{"formula": "Fe3RhCo2", "sg": "P4/mmm", "case": "(110) surface, 4.0 Å film", "xc": "HSE06", "net magnetization [Bohr magnetons per atom]": 2.4}
{"formula": "ScSbO4", "sg": "P2/c, no. 13", "xc": "r2SCAN+rVV10", "mass density [g cm⁻³]": 5.44, "formation energy with respect to competing phases [meV/atom]": 9, "atomisation energy per atom [eV/atom]": 5.69}
{"formula": "CeYTh2Se4", "sg": "P2/m", "xc": "r2SCAN+rVV10", "net magnetization [Bohr magnetons per atom]": 0.0}
{"formula": "Cu3V", "sg": "P63/mmc, no. 194", "xc": "GGA-PBEsol", "remark": "not the ground state", "E_form [eV/atom]": 0.2}
{"formula": "CuAl2-type NiTa2", "sg": "I4/mcm, no. 140", "xc": "r²SCAN", "mass density [g cm⁻³]": 15.10, "formation energy with respect to competing phases [meV/atom]": -58, "atomisation energy per atom [eV/atom]": 7.06, "electronic DOS g(EF) [per eV per atom]": 0.84}
{"formula": "SnAgCu", "sg": "F-43m, no. 216", "xc": "r²SCAN", "density of states at the Fermi level with spin-orbit coupling [per eV per atom]": 0.34}
{"formula": "Rh2Ge3", "sg": "C2/m, no. 12", "xc": "r²SCAN", "44 component of the elastic stiffness tensor in Voigt notation [GPa]": 68.8, "55 component of the elastic stiffness tensor in Voigt notation [GPa]": 77.6, "66 component of the elastic stiffness tensor in Voigt notation [GPa]": 102, "15 component of the elastic stiffness tensor in Voigt notation [GPa]": 33.7, "25 component of the elastic stiffness tensor in Voigt notation [GPa]": 3.5, "35 component of the elastic stiffness tensor in Voigt notation [GPa]": 10.4}
{"formula": "PaTl2NaS4", "sg": "P2/m, no. 10", "xc": "HSE06", "calculated minimum direct energy gap [eV]": 2.25, "calculated Eg^SOC [eV]": 1.54, "calculated Eg^dir (with SOC) [eV]": 1.96}
{"formula": "MoAlCa2O5", "sg": "Cc, no. 9", "xc": "r2SCAN+U", "maximum local spin magnetic moment μ_spin within a sphere [μB]": 1.62, "average spin splitting in the highest 1 eV of occupied states [eV]": 0.021, "average spin splitting in the lowest 1 eV of unoccupied states [eV]": 0.017, "energy of the most stable non-altermagnetic spin configuration with respect to the most stable altermagnetic one [meV per magnetic atom]": 0.3}
{"formula": "Ca4MgNbO6", "sg": "C2/m", "xc": "SevenNet-0 (machine-learned potential)", "polycrystalline transverse sound velocity [km s⁻¹]": 3.792, "Debye temperature from elastic constants [K]": 538.4}
{"formula": "MgYZnGe2", "sg": "P3m1", "xc": "GGA-PBEsol", "remark": "without LO-TO splitting", "highest phonon wavenumber at q = 0 (without LO–TO splitting) [1/cm]": 276}
{"formula": "InGa3AlP5", "sg": "R3m", "case": "on the lattice of InGa3AlAs5", "xc": "SevenNet-l3i5 (machine-learned potential)", "lowest zone-center optical phonon frequency (negative if imaginary) [1/cm]": 54.75}
{"formula": "SnSr2S3F2", "sg": "Pnma, no. 62", "xc": "GGA-PBEsol", "calculated minimum direct energy gap [eV]": 1.99}
{"formula": "TiUBr6", "sg": "C2/m, no. 12", "xc": "r2SCAN+U+rVV10", "magnitude of the U spin magnetic moment with spin-orbit coupling [μB]": 2.02, "magnitude of the Ti spin magnetic moment with spin-orbit coupling [μB]": 1.43}
{"formula": "TaSbO5(11-2)", "sg": "C2/c, no. 15", "xc": "r2SCAN+rVV10", "E_vac − E_VBM [eV]": 6.9}
{"formula": "MgSb2Te4", "sg": "R-3m, no. 166", "xc": "HSE06 + spin-orbit coupling", "intrinsic carrier density at room temperature [cm⁻³]": 2.7e+14, "intrinsic carrier density at 600 K [cm⁻³]": 1.3e+17, "intrinsic carrier density at 900 K [cm⁻³]": 1.8e+18}